compound, space group, case, method, remark, defect formation energy with E_F halfway between the VBM and CBM [eV]
tetragonal digallium pentatelluride, I4/m, "Br substituting for Te (BrTe), 8h site at (0.19, 0.33, 0), under the most favorable growth conditions for the defect", r²SCAN+rVV10 with HSE06 band edges, further charges may be stable, 0.84
gallium monoarsenide, -, "N substituting for As (NAs), at the defect's most favorable μ limit", r²SCAN with HSE06 band edges, -, 1.68
monoclinic Na₅Hf₂F₁₃, C2/m, "vacant Na site (VNa), Wyckoff 4i, x = 0.16, y = 0, z = 0.43, growth conditions giving the defect its lowest formation energy", r²SCAN with HSE06 band edges, further charges may be stable, -0.91
monoclinic Ba₂Sn₃O₈, C2/m, "vacant O site (VO), 8j position, fractional coordinates 0.09, 0.22, 0.89, at the defect's most favourable allowed chemical potentials", r²SCAN with HSE06 band edges, further charges may be stable, 0.49
tetragonal CaAl₂Te₄, P4/nbm, "Ca-on-Al antisite defect (CaAl), 2d (0.75, 0.25, 0.5), growth limit minimizing the defect's ΔH_f", r²SCAN+rVV10 with HSE06 band edges, further charges may be stable, 1.19
6H-ZnS, P63mc, "Cl on S's site, site 2a at 0 0 0.13, in the growth that favours it most", r²SCAN with HSE06 band edges, further charges may be stable, 0.26
monoclinic Ba₃Bi₂Se₆, C2/m, "vacant Se site (VSe), Wyckoff 4i, x = 0.19, y = 0, z = 0.25, growth conditions giving the defect its lowest formation energy", r²SCAN+rVV10 with HSE06 band edges, further charges may be stable, -0.42
β-carborundum, -, "interstitial Mn (Mnᵢ), at the defect's most favorable μ limit", r²SCAN with HSE06 band edges, further charges may be stable, 4.65